DFT results

- alpha-triniobium octabromide: r2SCAN+rVV10 hole effective mass in the ab plane 7.9 m0, effective hole mass along the crystallographic c axis 16 m0
- C$_{4}$H$_{2}$Ag$_{2}$O$_{4}$ (No. 14): r2SCAN+rVV10 hole effective mass along a direction 24° from [10$\bar{1}$] 3.0 m0, effective mass of holes in the b direction 3.3 m0, hole effective mass along a direction 17° from [101] 4.3 m0
- Rb$_{2}$MgNp$_{2}$Se$_{6}$ (rubidium magnesium neptunium selenide) (No. 12): r2SCAN+rVV10 effective mass of holes in the b direction 2.6 m0, hole mass along the a-axis 2.8 m0
- rubidium potassium hydride (RbK2H3) (P-3m1): r2SCAN hole effective mass in the ab plane 1.6 m0, effective hole mass along the crystallographic c axis 1.6 m0
- CuAu$_{2}$F$_{12}$ (copper gold fluoride) (No. 15): r2SCAN hole effective mass at 20 degrees from the direction perpendicular to the ab plane 15 m0, effective mass of holes in the b direction 37 m0
- NiMn(PO$_{4}$)$_{2}$ (No. 146): r2SCAN+U hole effective mass in the ab plane 14 m0, effective hole mass along the crystallographic c axis 31 m0
- NaLiNpBr6 (P-31c): r2SCAN+rVV10 hole effective mass in the ab plane 31 m0, effective hole mass along the crystallographic c axis 24 m0
- Ca4PbPo5 (I4/mmm): r2SCAN+rVV10 hole effective mass in the ab plane 0.13 m0
- DyHoO$_{2}$Te (No. 11): r2SCAN effective mass of holes in the b direction 0.21 m0, hole effective mass m$_{h}$* at 7° from [001] 2.0 m0, m$_{h}$ at 7° to the (100) plane normal 10 m0
- Cu$_{2}$CoF$_{6}$ (copper cobalt fluoride) (No. 12): r2SCAN+U hole effective mass along a direction 6° from [10$\bar{1}$] 9.1 m0, effective mass of holes in the b direction 24 m0
- PbSnBr$_{4}$ (lead tin bromide) (No. 12): r2SCAN+rVV10 effective mass of holes in the b direction 0.84 m0, valence-band hole effective mass at an angle of 11° to a 0.93 m0, hole effective mass at 11 degrees from the direction perpendicular to the ab plane 3.3 m0
- CsRbSn2As2 (P3m1): r2SCAN+rVV10 hole effective mass in the ab plane 1.0 m0, effective hole mass along the crystallographic c axis 0.16 m0
- AuAsTe (Pca21): r2SCAN+rVV10 effective mass of holes in the b direction 0.27 m0, hole mass along the a-axis 0.36 m0, effective hole mass along the crystallographic c axis 0.58 m0
- Li$_{2}$Nb$_{4}$O$_{11}$ (lithium niobium oxide) (No. 12): r2SCAN+rVV10 valence-band hole effective mass at an angle of 6° to a 3.3 m0, effective mass of holes in the b direction 5.0 m0, hole effective mass at 6 degrees from the direction perpendicular to the ab plane 29 m0
- Na$_{3}$SmTb$_{2}$S$_{6}$ (sodium samarium terbium sulfide) (No. 12): r2SCAN effective mass of holes in the b direction 1.1 m0, hole mass along the a-axis 1.1 m0, effective mass of holes along c* 1.7 m0
- GdO(IO3) (Pca21): r2SCAN+rVV10 effective hole mass along the crystallographic c axis 1.2 m0, hole mass along the a-axis 2.8 m0